Calculated properties

monoclinic Y2MoO6 by Boltzmann equation in r2SCAN → r2SCAN BTE coherent share of κ_lat at 300 K 20.98 %, maximum-to-minimum directional phonon thermal conductivity ratio at 300 K from the r²SCAN functional 1.46, lattice thermal conductivity along the least conductive direction at 300 K (r2SCAN) 2.54 W/m-K, mean fractional phonon linewidth ⟨Γ/ω⟩ at T = 300 K from r²SCAN 2.4 %, r2SCAN BTE lattice thermal conductivity at 300 K, averaged over x, y and z 3.02 W/m-K
LiClO4 (space group Pnma, orthorhombic) by vdW-DF-cx → E_f -0.64 eV atom⁻¹; vs expt.: formation enthalpy = -375.3 kJ/mol (298 K)
CaYSb (space group I4/mmm, tetragonal) by r2SCAN+rVV10 → ε′(633 nm) 6.7, ε2 at 633 nm 5.7
V4SiTe4S4 (space group F-43m, cubic) by r2SCAN and PBEsol+U → k²_max (thickness-shear mode) 0.0 %, highest e31,f under substrate clamping 0.03 C m⁻², maximum thin-film energy harvesting figure of merit 0.01 GPa
C11H8Cl2N2OZn (space group C2/c), electrons by r2SCAN + spin-orbit coupling (remark: The electrons are so heavy that they may hop rather than move in bands, which the calculation assumes) → S at carrier concentration 1e+18 cm⁻³ and T = 600 K -720 μV K⁻¹, S at carrier concentration 1e+19 cm⁻³ and T = 600 K -522 μV K⁻¹, S at carrier concentration 1e+20 cm⁻³ and T = 600 K -324 μV K⁻¹, S at carrier concentration 1e+21 cm⁻³ and T = 600 K -124 μV K⁻¹
Ag2CuSbSe4 (space group I-4) by PET-MAD-S 1.6 (machine-learned potential) → frequency of the lowest Γ-point optical mode (negative values denote imaginary frequencies) 15.08 cm-1
Ag6MgS4 (space group P42/nmc) by HSE06 hybrid DFT → calculated energy gap 1.56 eV
RbKBa4Bi2O10 (space group C2/m) by PBEsol+D3(BJ) (remark: doubtful: it includes the strain energy of another functional's geometry) → excess enthalpy over a mechanical mixture of Immm KBa2BiO5 and Immm RbBa2BiO5 -0.225 meV per atom
AuGeAs2 (space group C2/m, monoclinic), under 20 GPa by r2SCAN+SOC → cell volume per atom 16.8 Å^3/atom
CsNa2CrS4 (space group I-42m, tetragonal) by r2SCAN+rVV10 shifted to the HSE06 gap → calculated energy difference ΔE (absorption onset minus band gap) 0.26 eV, lowest photon energy with direct absorption coefficient α_dir ≥ 10 μm⁻¹ 2.49 eV, absorption coefficient at 589 nm from direct transitions 0.00 per μm, η_max of an ideal 0.5 μm thick solar cell (direct transitions only) 14.4 %
Rb2WO2F4 (space group Ama2, orthorhombic) by HSE06 hybrid DFT → calculated smallest direct band-gap energy Eg,dir 5.86 eV, calculated fundamental gap including spin–orbit effects 5.74 eV
HfOS (space group P2_13, cubic), Fe-on-Hf substitution by r2SCAN with HSE06 band edges → number of singly occupied orbitals in the 0 charge state 4, number of singly occupied orbitals in the -1 charge state 5, number of singly occupied orbitals in the -2 charge state 4, number of singly occupied orbitals in the -3 charge state 3
K4Cu8Te11 (space group C2/m) by r2SCAN+rVV10 → K 3p orbital occupancy per atom 6.0, occupied K 3p band center relative to the Fermi level -14.76 eV, Cu 3d orbital occupancy per atom 9.8, occupied Cu 3d band center relative to the Fermi level -2.88 eV, Te 5s orbital occupancy per atom 1.8, occupied Te 5s band center relative to the Fermi level -11.78 eV
AsSe2 (space group C2, monoclinic) by r2SCAN+rVV10 and r2SCAN (remark: signs depend on the cell's orientation) → e14 coefficient 0.02 C m⁻², e16 coefficient 0.23 C m⁻², e21 coefficient 0.31 C m⁻², e22 coefficient 1.49 C m⁻², e23 coefficient 0.08 C m⁻², e25 coefficient 0.04 C m⁻²
LiCaN (space group Pnma, orthorhombic) by r2SCAN+rVV10 → modulus of elasticity in shear 44 GPa, tensile modulus 110 GPa
D022 VPt3 (space group I4/mmm, tetragonal) by r2SCAN, for its lowest face → surface energy γ 1.90 J/m², Φ 5.16 eV
TiTc(110)/PdSe2(001) interface by r2SCAN+rVV10 with HSE06 band edges (remark: this method failed a lab check: a barrier's change between two metals on one substrate) → hole injection barrier 0.351 eV
W2O4(PO4) (space group P2_12_12_1, orthorhombic) by HSE06 hybrid DFT → maximum absolute local magnetic moment on W (atomic-sphere integration) 0.25 μB
ordered GaTe0.5S0.5 (space group R3m, rhombohedral), -3% strain applied along the [1-100] axis by HSE06+D3 → cell volume per atom 26.0 Å^3/atom
NiZn8Ga2 (space group C2/m) by r2SCAN meta-GGA → Vzz(Ni) 1.41 ×10²¹ V/m², asymmetry parameter of the electric field gradient at Ni 0.65, modulus of the nickel nuclear quadrupole coupling e²Qq/h 5.53 MHz, position of the highest-frequency peak in the nickel NQR spectrum 2.95 MHz, Vzz(Ga) 2.22 ×10²¹ V/m², asymmetry parameter of the electric field gradient at Ga 0.07
LiNi2TeO6 (space group R3, rhombohedral) by HSE06 hybrid DFT → calculated smallest direct band-gap energy Eg,dir 2.40 eV, calculated fundamental gap including spin–orbit effects 2.28 eV
lacunar spinel GaTi4S8, (100)-oriented surface, top layer 2 S, then 2 S and 2 Ti by r2SCAN meta-GGA → E_surf 0.36 J/m²
CsUTiTe5 (space group Pmma, orthorhombic), (001) biaxial strain, ε = +2.4% by PBEsol+SOC → net spin moment 0.20 Bohr magnetons per atom
KAs4O6Cl (space group P6/mmm, hexagonal) by DFT (PBEsol) → frequency of the lowest Γ-point optical mode (negative values denote imaginary frequencies) 11.61 cm-1
La3CoGaS7 (space group P6_3, hexagonal), neutral S vacancy (site 3 of 3), 24-atom supercell by TASK → net spin magnetisation per cell 6 μB, largest single-site spin moment (m_max) 2.527 μB
Cd2TeSe (space group P3m1) by r2SCAN + spin-orbit coupling (remark: The undoped crystal's own electrons and holes change the coefficient by 10 μV/K or more up to 10¹⁸ per cm³ at 600 K and up to 10¹⁹ at 900 K, and the second set's often at heavier doping and lower temperature too. Those values, of which some even have their sign reversed, hang on the gap, and on giving electrons and holes the same relaxation time. r2SCAN usually makes a gap too narrow. HSE06 gives these bands a gap of 0.78 eV) → 300 K thermoelectric power (TEP) without doping -415 μV K⁻¹, 600 K thermoelectric power (TEP) without doping -244 μV K⁻¹, 900 K thermoelectric power (TEP) without doping -182 μV K⁻¹
Zr4Fe2Ga5 (space group P2/m, monoclinic) by r2SCAN meta-GGA → shortest Fe–Fe bond length 2.30 Å, minimum iron–gallium bond distance d_min 2.62 Å, shortest Ga–Ga bond length 2.64 Å, minimum zirconium–iron bond distance d_min 2.68 Å
ordered BaS0.2Se0.8 (space group Immm, orthorhombic) by r2SCAN meta-GGA → frequency of the lowest Γ-point optical mode (negative values denote imaginary frequencies) 51.44 cm-1, mean phonon thermal conductivity κph at a temperature of 300 K 5.011 W/m-K, mean phonon thermal conductivity κph at 300 K, excluding phonon-isotope scattering 5.065 W/m-K
Mg2Cu2Si (space group C2/c, monoclinic) by r2SCAN meta-GGA → density of states at the Fermi level 0.26 per eV per atom
HfTi2O6 (space group Pbcn, orthorhombic), temperature: 300, mass of: Ti, mass: 178.5 by Boltzmann equation in r2SCAN, with Ti's mass set to 178.5 → off-diagonal share of the phonon thermal conductivity at 300 K from r2SCAN Boltzmann transport with one atomic species assigned a different mass 27.00 %, relative weight of four-phonon processes in the scattering of heat-conducting phonons at 300 K after changing the mass of one atomic species (r2SCAN Boltzmann transport) 12.0 %, phonon MFP at 50% κL accumulation at 300 K from the r2SCAN BTE with the atomic mass of one element modified 4.5 nm, κL along a at 300 K (BTE, r2SCAN, one element's mass modified) 2.64 W/m-K, κL along b at 300 K (r2SCAN, phonon BTE, modified mass for one element) 1.89 W/m-K, phonon thermal conductivity in the c direction at 300 K from the BTE with r2SCAN force constants and one element assigned a different mass 3.11 W/m-K
Ca2NiSi2 (space group C2/m, monoclinic) by r2SCAN meta-GGA → Ni 3d orbital occupancy per atom 8.9, occupied Ni 3d band center relative to the Fermi level -2.12 eV, Si 3p orbital occupancy per atom 3.5, occupied Si 3p band center relative to the Fermi level -2.40 eV
Rb2WI6 (space group I4/m) by r2SCAN+U+rVV10 shifted to the HSE06 gap → calculated energy difference ΔE (absorption onset minus band gap) 0.00 eV, lowest photon energy with direct absorption coefficient α_dir ≥ 10 μm⁻¹ 1.18 eV, absorption coefficient at 589 nm from direct transitions 1.1 per μm, η_max of an ideal 0.5 μm thick solar cell (direct transitions only) 29.6 %